DFT results

r2SCAN+DMFT at 600 K with a fixed double counting gives Pd7Co2Te6 [C2] (double counting: fixed, bands: r2scan, kelvin: 600) a magnetic ions' share of the states at the poorer edge of the gap by DMFT, taken as 0 if there is no gap or a wide band sets it of 0.00 %.

r²SCAN predicts that Hf2PdCu3 [P4mm] has a net moment of 0.03 μB/atom.

r2SCAN with HSE06's shift gives SiN:H glass (37 at.% Si, 39 at.% N and 24 at.% H, ρ = 2.802 g/cm³) (remark: a learned potential made the glass; this method failed a lab check: refractive index) a refractive index at 633 nm of 2.130.

r²SCAN gives a neutral Se vacancy (site 6 of 7) in CdZn6Se7 [R3m] (42-atom cell) a mean outward shift of the defect site's first shell of neighbours of -0.085 Å and a largest shift of a host atom of 0.896 Å.

r²SCAN gives G-phase Co16Sc6Si7 a rms displacement along one axis at 298 K (Sc) of 0.071 Å, a rms displacement along one axis at 298 K (Co) of 0.064 Å and a rms displacement along one axis at 298 K (Si) of 0.067 Å.

r²SCAN gives Cu4PdLa [P-6m2] an electrons per atom (filled shells, Cu 3d) of 9.7 and a band centre from the Fermi level (filled shells, Cu 3d) of -3.13 eV.

rev-vdW-DF2 gives Nb2WSe2S4 [Cm] a barrier to sliding of 2.24 meV/Å² and a barrier to sliding, at the harder gap if there are two of 2.24 meV/Å².

r2SCAN with HSE06 band edges gives the V(O) defect in cubic ZrBaO3 [Pm-3m] (remark: further charges may be stable) a unpaired electrons (charge +2) of 0.00, a unpaired electrons (charge +1) of 1 and a unpaired electrons (charge 0) of 0.00.

HSE06 gives C3H5BrCuN3S [P21/c] a calculated band gap of 3.64 eV.

r2SCAN+SOC gives BaCu3InS4 [Ama2] (remark: The undoped crystal's own electrons and holes change the coefficient by 10 μV/K or more up to 10¹⁸ per cm³ at 900 K, and the second set's often at heavier doping and lower temperature too. Those values hang on the gap, and on giving electrons and holes the same relaxation time. r2SCAN usually makes a gap too narrow. HSE06 gives these bands a gap of 2.03 eV) a undoped Seebeck coefficient (600 K) of -607 μV/K and a undoped Seebeck coefficient (900 K) of -433 μV/K.

PET-OMat-S (machine-learned potential) gives Zn4CdS2Se3 [R3m] a volume of 23.4 Å³/atom.

r2SCAN+U shifted to the HSE06 gap gives GaCoMgO4 [P4122] a refractive index at long wavelengths of 2.02, an electronic permittivity of 4.09, a refractive index at 589 nm of 2.08, a birefringence at long wavelengths of 0.007, a birefringence at 589 nm of 0.008 and a Abbe number of 25.

PBEsol+SOC gives FeV2 [C2/c] (in the Mn2Fe lattice) a density of states within about 0.2 eV of the Fermi level of 1.303 states/eV per atom.

HSE06 gives V2Ga2O7(110) [C2/m] (9.7 Å thick film) a calculated band gap of 0.91 eV.

r2SCAN+rVV10 predicts that U2PaRb2Se6 [C2/m] has a volume of 34.2 Å³/atom.

r²SCAN predicts that Pt5Pd [P4/mmm] has a plasma frequency of 7.52 eV, a rms Fermi velocity of 4.37 ×10⁵ m/s, a resistivity times mean free path of 4.60 ×10⁻¹⁶ Ω m², a lowest plasma frequency of 7.27 eV, a highest plasma frequency of 7.64 eV and a resistivity times mean free path along best axis of 4.45 ×10⁻¹⁶ Ω m².

r²SCAN gives Sn2Ca5Sb [I4/mcm] a shear modulus of 28.0 GPa, a Young's modulus of 67.1 GPa, a Poisson ratio of 0.20, a density of 3.72 g/cm³, a hydrostatic bulk modulus of 36.2 GPa and a universal anisotropy index of 0.35.

r2SCAN+SOC predicts that NbO2 [P21/c] (remark: The undoped crystal's own electrons and holes change the coefficient by 10 μV/K or more up to 10¹⁸ per cm³ at 300 K, up to 10²⁰ at 600 K and up to 10²¹ at 900 K, and the second set's often at heavier doping and lower temperature too. Those values, of which some even have their sign reversed, hang on the gap, and on giving electrons and holes the same relaxation time. r2SCAN usually makes a gap too narrow. HSE06 gives these bands a gap of 0.99 eV) has a undoped Seebeck coefficient (300 K) of -321 μV/K, a undoped Seebeck coefficient (600 K) of -210 μV/K and a undoped Seebeck coefficient (900 K) of -149 μV/K.

HSE06 gives MgFe3P4O14 [P21/c] a calculated least direct gap of 3.95 eV.

r2SCAN+rVV10 gives a tetragonal SnO(001)/tetragonal SrMoO4(001) stack a work of separation of 0.447 J/m², a shortest distance across of 3.15 Å and an interface dipole of -0.0856 eV.

r2SCAN+rVV10 with HSE06 band edges gives the monoclinic Sb2AsS2(20-1)/tetragonal BaTiO3(110) heterointerface a valence offset (film less substrate) of 2.94 eV and a conduction offset (film less substrate) of 0.26 eV.

HSE06 gives C22H18CuN2O18Yb2 [P-1] a calculated least direct gap of 3.89 eV.

r²SCAN predicts that BiRh3Te [Pmc21] has a plasma frequency of 2.77 eV, a rms Fermi velocity of 3.09 ×10⁵ m/s, a resistivity times mean free path of 21.8 ×10⁻¹⁶ Ω m², a lowest plasma frequency of 1.63 eV, a highest plasma frequency of 3.21 eV and a resistivity times mean free path along best axis of 16.6 ×10⁻¹⁶ Ω m².

r2SCAN+rVV10 gives Cd4HgTeSe4 [I-4] a bulk modulus of 51 GPa.